CdZnO2 (Cm)
functional: HSE06 hybrid DFT
calculated Eg: 1.26 eV

CuCd2GaS4 (Cm), holes in the valence band
functional: HSE06 + spin-orbit coupling
highest power factor normalised by the relaxation time at room temperature: 10 ×10¹⁰ W/(m K² s)
highest power factor normalised by the relaxation time at 600 K: 23 ×10¹⁰ W/(m K² s)
highest power factor normalised by the relaxation time at 900 K: 36 ×10¹⁰ W/(m K² s)

LaSc2Ga2N5 (R-3m), keeping the YSc2Ga2N5 lattice
functional: GW (G₀W₀@r2SCAN)
calculated Eg: 0.46 eV

Rb2Ga2P2S9 (Pmn21)
functional: r2SCAN+rVV10
E_above_hull: 0.0 meV atom⁻¹
E_coh per atom: 3.67 eV/atom
ρ: 2.72 g cm⁻³

VMoTe4 (P-6m2)
functional: r2SCAN+rVV10
on-site magnetic moment m_V: 1.18 Bohr magnetons

HfHTeCl (R3m)
functional: r2SCAN+rVV10
conduction-band effective mass: 0.74 m_0

CoNi15Zn4 (P4/mmm)
functional: r2SCAN + spin-orbit coupling
magnetocrystalline anisotropy (MCA): 0.015 meV per magnetic atom
hardness parameter κ: 0.89
theoretical maximum energy product: 57 kJ/m³
spin magnetization: 0.53 T

FeNb3S6 (P6322)
functional: r2SCAN meta-GGA
formation energy from the elements: -1.20 eV/atom

AuTe2F (Cm)
functional: r2SCAN+rVV10
F 2p orbital occupancy per atom: 5.6
DOS-weighted average of E − EF over occupied F 2p states: -4.72 eV

NH4B3H8 (Cmcm)
functional: r2SCAN+rVV10
ρ: 0.84 g cm⁻³

V2Ni (C2/m)
functional: SevenNet-0 (machine-learned potential)
volume per atom: 12.8 A^3/atom

YPt2Zn5 (Immm)
functional: r2SCAN meta-GGA
average Bader volume of Y: 15.9 Å3
average Bader volume of Pt: 23.9 Å3
average Bader volume of Zn: 14.7 Å3

VSe (Cmcm)
functional: DFT (PBEsol)
net magnetization: 0.00 μ_B/atom

BaAg2Ta2O7 (I4/mmm)
functional: r2SCAN meta-GGA
compression modulus: 160 GPa

In2GaAl3P6 (P31m)
functional: DFT (PBEsol)
formation energy from the elements: -0.41 eV/atom

TiVO4 (Pmma)
functional: r2SCAN+D3(BJ)-ATM
remark: doubtful: the average over energy may be far from the value at the Fermi level itself, and can even change the other way
density of states N(E) averaged over approximately EF ± 0.4 eV: 0.231 states/eV per atom